First-principles data

| formula | space group | method | formation energy [eV per atom] |
|---|---|---|---|
| Mn3Au5 | P4/mmm | r2SCAN meta-GGA | -0.31 |
| Bi2Sn3S6 | C2/m | r²SCAN+rVV10 | -0.45 |